compound	symmetry	system	functional	remark	result
half-Heusler TiRhSb	F-43m	holes	r2SCAN + spin-orbit coupling	The undoped crystal's own electrons and holes change the coefficient by 10 μV/K or more up to 10¹⁹ per cm³ at 900 K, and the second set's often at heavier doping and lower temperature too. Those values hang on the gap, and on giving electrons and holes the same relaxation time	highest power factor over relaxation time (with a coefficient of at least 100 microvolt per K, 300 K) 14 ×10¹⁰ W/(m K² s)
tetragonal CaZnGaAl₂	I4mm	-	r2SCAN	-	colour CIELAB (L*) 82; colour CIELAB (a*) -6; colour CIELAB (b*) 1; colour CIELAB (C*) 6
tetragonal LaRhAsN	P4/nmm	-	r2SCAN	-	field gradient Vzz (As) 9.28 ×10²¹ V/m²; field gradient's asymmetry (As) 0.00; quadrupole coupling size (As) 69.8 MHz; highest NQR line (As) 34.9 MHz; field gradient Vzz (N) 2.93 ×10²¹ V/m²; field gradient's asymmetry (N) 0.00
NaCl-type CaSe	-	Seᵢ center, in the growth that favours it most	r2SCAN+rVV10 with HSE06 band edges	-	formation energy with Fermi level in mid gap 2.21 eV